First-principles data

amorphous Si65La25Al10 oxide by r²SCAN+rVV10 (remark: a learned potential made the glass) → dens. 3.613 g/cm^3, Young's modulus 79.272 GPa, ⟨CN_cation⟩ 4.840, mean bond distance 1.979 Å, energy of formation from the elements -3.216 eV/atom
cubic ReO3 (space group Pm-3m, cubic) by r2SCAN → PDOS(EF) of rhenium 5d orbitals per eV per atom of Re 0.52, PDOS(EF) of oxygen 2p orbitals per eV per atom of O 0.10
BaCu2O2(001) [I41/amd]/InP(110) [F-43m] heterointerface, fit 2 by r²SCAN+rVV10 with HSE06 band edges → ΔEv (film relative to the substrate) 0.0971 eV, ΔEc (film relative to the substrate) 1.30 eV
LaRuAl4Ge2 (space group P4/mmm) by r2SCAN → formation energy -0.60 eV/atom
BiOBr/Bi2Te3 heterobilayer by r²SCAN+rVV10 → interlayer binding energy per unit area 11.8 meV/Å², interface spacing 3.59 Å
SrK2P4O12 (space group I-4, tetragonal), 600 K by r2SCAN → 3rd-order/2nd-order force ratio in percent for thermal displacements with classical statistics 19, four-phonon share of heat-carrying phonon scattering in per cent 23, coherences' conductivity κC as a percentage of total lattice thermal conductivity 50
SnSr6SiNF (space group F-43m, cubic) by HSE06 → min. optical phonon freq. at Γ (imag. as negative) -37.86 cm^-1
Y5Sn3 on AlN(0001) by r²SCAN with HSE06 band edges (remark: this method failed its lab check) → Schottky barrier to the conduction band 2.14 eV, Schottky barrier to the valence band 3.47 eV
ZrNiAs (zirconium nickel arsenide) (space group P63/mmc, hexagonal) by r2SCAN → color coordinate L* 76, a* 0.00, CIE 1976 b* coordinate 5, CIELAB chroma C* 5
SbOBr (space group P4/nmm, tetragonal) by PBEsol → V/N 20.1 Å³/atom
Li2K2SiO4 (space group P-1, triclinic) by r²SCAN+SOC → spin-splitting energy ΔE (VB) 0.00 meV, linear-in-k valence-band spin-splitting parameter 0.00 eV Å, spin splitting ΔCB 0.00 meV, conduction-band spin-splitting coefficient α 0.00 eV Å
Cr8Y7LuTe8O48 (space group P-1, triclinic) by r²SCAN+U → magnetization M 0.00 Bohr magnetons per atom